Y2Rh2ZnAl [Ibam]; r²SCAN; zz component of the Y electric-field-gradient tensor in its principal axis system 2.73 ×10²¹ V/m²; asymmetry parameter of the electric field gradient at Y 0.04; zz component of the Rh electric-field-gradient tensor in its principal axis system -4.04 ×10²¹ V/m²; asymmetry parameter of the electric field gradient at Rh 0.34; zz component of the Zn electric-field-gradient tensor in its principal axis system -1.96 ×10²¹ V/m²; asymmetry parameter of the electric field gradient at Zn 1
NbCoAl [P-62m]; r²SCAN; zz component of the Nb electric-field-gradient tensor in its principal axis system -7.88 ×10²¹ V/m²; asymmetry parameter of the electric field gradient at Nb 0.78; abs(C_Q) for Nb 61.0 MHz; maximum niobium nuclear quadrupole resonance (NQR) frequency 9.65 MHz; zz component of the Al electric-field-gradient tensor in its principal axis system 1.48 ×10²¹ V/m²; asymmetry parameter of the electric field gradient at Al 0.02
Fe4CoAl [P4/mmm]; r²SCAN; zz component of the Co electric-field-gradient tensor in its principal axis system -1.65 ×10²¹ V/m²; asymmetry parameter of the electric field gradient at Co 0.00; abs(C_Q) for Co 16.8 MHz; maximum cobalt nuclear quadrupole resonance (NQR) frequency 3.60 MHz; zz component of the Al electric-field-gradient tensor in its principal axis system -0.41 ×10²¹ V/m²; asymmetry parameter of the electric field gradient at Al 0.00
ScSi4B18C [C2/m]; r²SCAN; zz component of the Sc electric-field-gradient tensor in its principal axis system 1.71 ×10²¹ V/m²; asymmetry parameter of the electric field gradient at Sc 0.30; abs(C_Q) for Sc 9.10 MHz; maximum scandium nuclear quadrupole resonance (NQR) frequency 1.93 MHz; zz component of the C electric-field-gradient tensor in its principal axis system 1.62 ×10²¹ V/m²; asymmetry parameter of the electric field gradient at C 0.02
Ba2C [P4/mmm]; r²SCAN; zz component of the C electric-field-gradient tensor in its principal axis system -6.37 ×10²¹ V/m²; asymmetry parameter of the electric field gradient at C 0.00
Rb2Pd4U6S17 [P4/mnc]; r²SCAN; zz component of the Rb electric-field-gradient tensor in its principal axis system 2.67 ×10²¹ V/m²; asymmetry parameter of the electric field gradient at Rb 0.00; abs(C_Q) for Rb 8.63 MHz; maximum rubidium nuclear quadrupole resonance (NQR) frequency 4.32 MHz
YbAcON [Pca2_1]; r²SCAN; zz component of the Ac electric-field-gradient tensor in its principal axis system -20.1 ×10²¹ V/m²; asymmetry parameter of the electric field gradient at Ac 0.61; zz component of the O electric-field-gradient tensor in its principal axis system 0.47 ×10²¹ V/m²; asymmetry parameter of the electric field gradient at O 0.55; abs(C_Q) for O 0.292 MHz; maximum oxygen nuclear quadrupole resonance (NQR) frequency 0.083 MHz
ScIr2PdB [P4/mmm]; r²SCAN; zz component of the Sc electric-field-gradient tensor in its principal axis system -1.77 ×10²¹ V/m²; asymmetry parameter of the electric field gradient at Sc 0.00; abs(C_Q) for Sc 9.39 MHz; maximum scandium nuclear quadrupole resonance (NQR) frequency 2.01 MHz; asymmetry parameter of the electric field gradient at Pd 0.00
Co2NiP [I-4]; r²SCAN; zz component of the Ni electric-field-gradient tensor in its principal axis system 2.59 ×10²¹ V/m²; asymmetry parameter of the electric field gradient at Ni 0.82; abs(C_Q) for Ni 10.2 MHz; maximum nickel nuclear quadrupole resonance (NQR) frequency 5.62 MHz; zz component of the P electric-field-gradient tensor in its principal axis system 1.73 ×10²¹ V/m²; asymmetry parameter of the electric field gradient at P 0.33
CaY3Ir [P2_1/m]; r²SCAN; zz component of the Ca electric-field-gradient tensor in its principal axis system -1.07 ×10²¹ V/m²; abs(C_Q) for Ca 1.05 MHz; maximum calcium nuclear quadrupole resonance (NQR) frequency 0.225 MHz
La2Ni2GeP [P-6m2]; r²SCAN; zz component of the La electric-field-gradient tensor in its principal axis system -7.58 ×10²¹ V/m²; asymmetry parameter of the electric field gradient at La 0.00; abs(C_Q) for La 37.8 MHz; maximum lanthanum nuclear quadrupole resonance (NQR) frequency 8.10 MHz; zz component of the Ge electric-field-gradient tensor in its principal axis system 1.24 ×10²¹ V/m²; asymmetry parameter of the electric field gradient at Ge 0.00
K2BaCr2O8 [R-3m]; r²SCAN; zz component of the K electric-field-gradient tensor in its principal axis system -0.99 ×10²¹ V/m²; asymmetry parameter of the electric field gradient at K 0.00; abs(C_Q) for K 1.45 MHz; maximum potassium nuclear quadrupole resonance (NQR) frequency 0.723 MHz; zz component of the Ba electric-field-gradient tensor in its principal axis system -19.8 ×10²¹ V/m²; asymmetry parameter of the electric field gradient at Ba 0.00
Y2Rh3PtGa4 [P-4m2]; r²SCAN; zz component of the Y electric-field-gradient tensor in its principal axis system 2.28 ×10²¹ V/m²; asymmetry parameter of the electric field gradient at Y 0.11
Fr3PaF8 [I4/mmm]; r²SCAN; zz component of the Pa electric-field-gradient tensor in its principal axis system 0.164 ×10²¹ V/m²; asymmetry parameter of the electric field gradient at Pa 0.00; zz component of the F electric-field-gradient tensor in its principal axis system 5.07 ×10²¹ V/m²; asymmetry parameter of the electric field gradient at F 0.04
CsNaGe2Cl6 [C2/c]; r2SCAN+rVV10; zz component of the Cs electric-field-gradient tensor in its principal axis system 7.30 ×10²¹ V/m²; asymmetry parameter of the electric field gradient at Cs 0.21; abs(C_Q) for Cs 0.606 MHz; maximum cesium nuclear quadrupole resonance (NQR) frequency 0.129 MHz; zz component of the Na electric-field-gradient tensor in its principal axis system -1.02 ×10²¹ V/m²; asymmetry parameter of the electric field gradient at Na 0.29
La3Mg2Co [Cmmm]; r²SCAN; zz component of the Mg electric-field-gradient tensor in its principal axis system 0.97 ×10²¹ V/m²; asymmetry parameter of the electric field gradient at Mg 0.78; abs(C_Q) for Mg 4.68 MHz; maximum magnesium nuclear quadrupole resonance (NQR) frequency 1.28 MHz; zz component of the Co electric-field-gradient tensor in its principal axis system 4.06 ×10²¹ V/m²; asymmetry parameter of the electric field gradient at Co 0.02
K3VO3S [P2_1/m]; r²SCAN; zz component of the V electric-field-gradient tensor in its principal axis system 4.67 ×10²¹ V/m²; asymmetry parameter of the electric field gradient at V 0.21; abs(C_Q) for V 5.88 MHz; maximum vanadium nuclear quadrupole resonance (NQR) frequency 1.25 MHz; zz component of the S electric-field-gradient tensor in its principal axis system 4.06 ×10²¹ V/m²; asymmetry parameter of the electric field gradient at S 0.19
SrCa2GeO [P4/mmm]; r²SCAN; zz component of the O electric-field-gradient tensor in its principal axis system -1.74 ×10²¹ V/m²; asymmetry parameter of the electric field gradient at O 0.00; abs(C_Q) for O 1.08 MHz; maximum oxygen nuclear quadrupole resonance (NQR) frequency 0.323 MHz
ScTiSi2 [Amm2]; r²SCAN; zz component of the Sc electric-field-gradient tensor in its principal axis system 0.45 ×10²¹ V/m²; asymmetry parameter of the electric field gradient at Sc 0.39; abs(C_Q) for Sc 2.41 MHz; maximum scandium nuclear quadrupole resonance (NQR) frequency 0.508 MHz; zz component of the Ti electric-field-gradient tensor in its principal axis system 0.79 ×10²¹ V/m²; asymmetry parameter of the electric field gradient at Ti 0.70
Tl2TiCl4F2 [C2/m]; r2SCAN+rVV10; zz component of the Tl electric-field-gradient tensor in its principal axis system -3.43 ×10²¹ V/m²; asymmetry parameter of the electric field gradient at Tl 0.85; zz component of the Ti electric-field-gradient tensor in its principal axis system -9.85 ×10²¹ V/m²; asymmetry parameter of the electric field gradient at Ti 0.01; abs(C_Q) for Ti 58.8 MHz; maximum titanium nuclear quadrupole resonance (NQR) frequency 12.6 MHz
Rb3LaSc2Te6 [C2/m]; r2SCAN+rVV10; zz component of the La electric-field-gradient tensor in its principal axis system 2.79 ×10²¹ V/m²; asymmetry parameter of the electric field gradient at La 0.18; abs(C_Q) for La 13.9 MHz; maximum lanthanum nuclear quadrupole resonance (NQR) frequency 2.97 MHz; zz component of the Sc electric-field-gradient tensor in its principal axis system 0.101 ×10²¹ V/m²; asymmetry parameter of the electric field gradient at Sc 0.17
Ba2LaAg2TaO8 [P4/mmm]; r²SCAN; zz component of the Ag electric-field-gradient tensor in its principal axis system 4.09 ×10²¹ V/m²; asymmetry parameter of the electric field gradient at Ag 0.00; zz component of the Ba electric-field-gradient tensor in its principal axis system 2.67 ×10²¹ V/m²; asymmetry parameter of the electric field gradient at Ba 0.00; abs(C_Q) for Ba 15.2 MHz; maximum barium nuclear quadrupole resonance (NQR) frequency 7.62 MHz
Tl2Y2PaSe6 [C2/m]; r2SCAN+rVV10; zz component of the Tl electric-field-gradient tensor in its principal axis system -6.03 ×10²¹ V/m²; asymmetry parameter of the electric field gradient at Tl 0.08; zz component of the Y electric-field-gradient tensor in its principal axis system 1.33 ×10²¹ V/m²; asymmetry parameter of the electric field gradient at Y 0.30
La2Pd17 [R-3m]; r²SCAN; zz component of the La electric-field-gradient tensor in its principal axis system 4.13 ×10²¹ V/m²; asymmetry parameter of the electric field gradient at La 0.00; abs(C_Q) for La 20.5 MHz; maximum lanthanum nuclear quadrupole resonance (NQR) frequency 4.40 MHz
C2H4LiO5P [P2_1/c]; r2SCAN+rVV10; zz component of the Li electric-field-gradient tensor in its principal axis system 0.068 ×10²¹ V/m²; asymmetry parameter of the electric field gradient at Li 0.89; abs(C_Q) for Li 0.066 MHz; maximum lithium nuclear quadrupole resonance (NQR) frequency 0.037 MHz; zz component of the P electric-field-gradient tensor in its principal axis system 4.13 ×10²¹ V/m²; asymmetry parameter of the electric field gradient at P 0.34
MgCd5P2Cl6 [P-3m1]; r2SCAN+rVV10; zz component of the Mg electric-field-gradient tensor in its principal axis system 0.47 ×10²¹ V/m²; asymmetry parameter of the electric field gradient at Mg 0.00; abs(C_Q) for Mg 2.27 MHz; maximum magnesium nuclear quadrupole resonance (NQR) frequency 0.680 MHz; zz component of the P electric-field-gradient tensor in its principal axis system 2.41 ×10²¹ V/m²; asymmetry parameter of the electric field gradient at P 0.00
LaPd2Cu3 [Cmmm]; r²SCAN; zz component of the La electric-field-gradient tensor in its principal axis system 9.12 ×10²¹ V/m²; asymmetry parameter of the electric field gradient at La 0.34; abs(C_Q) for La 45.4 MHz; maximum lanthanum nuclear quadrupole resonance (NQR) frequency 9.62 MHz; zz component of the Pd electric-field-gradient tensor in its principal axis system -11.8 ×10²¹ V/m²; asymmetry parameter of the electric field gradient at Pd 0.70
NpHS [P-6m2]; r²SCAN; zz component of the H electric-field-gradient tensor in its principal axis system -0.55 ×10²¹ V/m²; asymmetry parameter of the electric field gradient at H 0.14; abs(C_Q) for H 0.038 MHz; maximum hydrogen nuclear quadrupole resonance (NQR) frequency 0.030 MHz; zz component of the S electric-field-gradient tensor in its principal axis system 1.50 ×10²¹ V/m²; asymmetry parameter of the electric field gradient at S 0.17
Ti4C2PS [P-6m2]; r²SCAN; zz component of the C electric-field-gradient tensor in its principal axis system 0.32 ×10²¹ V/m²; asymmetry parameter of the electric field gradient at C 0.00; zz component of the P electric-field-gradient tensor in its principal axis system -2.77 ×10²¹ V/m²; asymmetry parameter of the electric field gradient at P 0.00; zz component of the S electric-field-gradient tensor in its principal axis system 2.19 ×10²¹ V/m²; asymmetry parameter of the electric field gradient at S 0.00
Ti3IrN [Imma]; r²SCAN; zz component of the N electric-field-gradient tensor in its principal axis system -0.25 ×10²¹ V/m²; asymmetry parameter of the electric field gradient at N 0.68; abs(C_Q) for N 0.124 MHz; maximum nitrogen nuclear quadrupole resonance (NQR) frequency 0.114 MHz
HoPd2Si [Pnma]; r²SCAN; zz component of the Pd electric-field-gradient tensor in its principal axis system -6.31 ×10²¹ V/m²; asymmetry parameter of the electric field gradient at Pd 0.63; abs(C_Q) for Pd 101 MHz; maximum palladium nuclear quadrupole resonance (NQR) frequency 28.3 MHz; zz component of the Si electric-field-gradient tensor in its principal axis system 1.90 ×10²¹ V/m²; asymmetry parameter of the electric field gradient at Si 0.71
CsNaTiSe3 [Cmcm]; r2SCAN+rVV10; zz component of the Cs electric-field-gradient tensor in its principal axis system 7.31 ×10²¹ V/m²; asymmetry parameter of the electric field gradient at Cs 0.48; abs(C_Q) for Cs 0.607 MHz; maximum cesium nuclear quadrupole resonance (NQR) frequency 0.127 MHz; zz component of the Na electric-field-gradient tensor in its principal axis system 0.36 ×10²¹ V/m²; asymmetry parameter of the electric field gradient at Na 0.69